| crystal | space group | theory | refractive index at 589 nm (at 36° from a) | refractive index at 589 nm (at 7° from b) | refractive index at 589 nm (nearly perpendicular to the ab plane) |
|---|---|---|---|---|---|
| C26H18Br2N2Ni | P-1 | r²SCAN+rVV10 shifted to the HSE06 gap | 1.73 | 1.91 | 2.08 |